When Tl3MgHg2F9 (P-3m1) is calculated with r2SCAN shifted to the HSE06 gap, the refractive index at 589 nm (across c) is 1.82 and the refractive index at 589 nm (along c) is 1.83.
When KMgAlH6 (P312) is calculated with r2SCAN shifted to the HSE06 gap, the refractive index at 589 nm (across c) is 1.73 and the refractive index at 589 nm (along c) is 1.67.
When LiBaAgS2 (Cmme) is calculated with r2SCAN shifted to the HSE06 gap, the refractive index at 589 nm (along a) is 2.54, the refractive index at 589 nm (along b) is 2.53 and the refractive index at 589 nm (along c) is 2.48.
When CaTi4N6 (Cmcm) is calculated with r2SCAN shifted to the HSE06 gap, the refractive index at 589 nm (along a) is 3.57, the refractive index at 589 nm (along b) is 3.25 and the refractive index at 589 nm (along c) is 3.68.